Crystal & Space group & System & Functional & Result \\
\hline
C$_9$H$_{16}$O$_4$ & C2/c, No. 15 & - & r2SCAN+rVV10 & electrons per atom (filled shells, C 2p) 2.8; band centre from the valence band top (filled shells, C 2p) -3.72 eV; electrons per atom (filled shells, H 1s) 0.7; band centre from the valence band top (filled shells, H 1s) -4.06 eV; electrons per atom (filled shells, O 2p) 4.7; band centre from the valence band top (filled shells, O 2p) -3.27 eV \\
Sc$_4$Ni$_2$Pd & R$\bar{3}$m, No. 166 & - & r²SCAN & magnetisation 0.019 T; spin polarisation at Fermi level 1 % \\
ordered Sn$_{0.5}$Ge$_{0.5}$O$_2$ & P2$_1$/c, No. 14 & - & r2SCAN+rVV10 & density 6.69 g/cm³; energy above competing phases 34 meV/atom; cohesive energy 5.05 eV/atom \\
Hf$_3$Zr$_4$TaN$_8$ & R$\bar{3}$m, No. 166 & Pb$_{Zr}$ (site 1 of 2), site fraction 1/8 & OFR2 & density of states within about 0.4 eV of the Fermi level 0.349 states/eV per atom \\